[MACE-MPA-0 (machine-learned potential)] MgCd2SSe2 (Cmc21): volume of the unit cell (Z = 4) = 667.8 Å³
[r²SCAN] Ag2CuNTe4 (P-421m): volume of the unit cell = 409.1 Å³, number of formula units Z = 2, volume per atom = 25.57 Å³
[r²SCAN] BaMo3Te3 (P63/m): volume of the unit cell (14 atoms) = 371.4 Å³
[GGA-PBEsol] MgRuGa (Pmmm): volume of the unit cell = 53.79 Å³, number of formula units Z = 1
[r2SCAN+rVV10+SOC] SrPb2F6 (Immm): volume of the unit cell (18 atoms) = 299.9 Å³
[rigid-ion Morse (force field)] Zr3SnO8 (R-3): volume of the unit cell (hexagonal axes, 36 atoms) = 414.7 Å³
[r2SCAN+U] SrCr3(BO3)4 (R32): volume of the unit cell (hexagonal axes, Z = 3) = 591.6 Å³
[GGA-PBEsol] TiSiC2 (P63mc): volume of the unit cell = 92.46 Å³, number of atoms in the cell = 8
[r2SCAN+rVV10] C10H12O4S (P21): volume of the unit cell = 506.5 Å³, number of formula units Z = 2
[r²SCAN] CaB6O10 (P21/c): volume of the unit cell = 694.3 Å³, number of formula units Z = 4, volume per atom = 10.21 Å³
[PBE+D3(BJ)] WNbS2Se2 (P3m1): volume of the unit cell (6 atoms) = 115.4 Å³
[r²SCAN] CdZr(BO3)2 (R-3c): volume of the unit cell (hexagonal axes) = 666.0 Å³, number of atoms in the cell = 60